[r2SCAN+rVV10 shifted to the HSE06 gap] CsAuBrCl2 (I4/mmm): refractive index at 589 nm (across c) = 1.85, refractive index at 589 nm (along c) = 2.15
[r2SCAN shifted to the HSE06 gap] monoclinic LaNaS4Si (P21): refractive index at 589 nm (nearly perpendicular to the ab plane) = 2.24, refractive index at 589 nm (along b) = 2.28, refractive index at 589 nm (at 3° from a) = 2.33
[r2SCAN+rVV10 shifted to the HSE06 gap] C2H6N3O4PS (Cc): refractive index at 589 nm (at 33° from a) = 1.54, refractive index at 589 nm (at 27° from c) = 1.78, refractive index at 589 nm (along b) = 1.80
[r2SCAN+rVV10 shifted to the HSE06 gap] C22H30CoN12O8 (P-1): refractive index at 589 nm (at 46° from b) = 1.55, refractive index at 589 nm (nearly perpendicular to the bc plane) = 1.72, refractive index at 589 nm (at 41° from c) = 1.78
[r2SCAN+rVV10 shifted to the HSE06 gap] monoclinic Ba2Cu2SSe2 (C2/m): refractive index at 589 nm (nearly perpendicular to the bc plane) = 2.79, refractive index at 589 nm (along b) = 2.92, refractive index at 589 nm (at 3° from c) = 3.13
[r2SCAN+U shifted to the HSE06 gap] monoclinic CeF8Na2V (P2/m): refractive index at 589 nm (at 38° from c) = 1.46, refractive index at 589 nm (along b) = 1.50, refractive index at 589 nm (at 41° from a) = 1.52
[r2SCAN+rVV10 shifted to the HSE06 gap] tetragonal I4LiTl (I-4): refractive index at 589 nm (across c) = 2.67, refractive index at 589 nm (along c) = 2.74
[r2SCAN shifted to the HSE06 gap] monoclinic NdP5 (P21/m): refractive index at 589 nm (along c) = 3.45, refractive index at 589 nm (along b) = 3.79, refractive index at 589 nm (perpendicular to the bc plane) = 3.81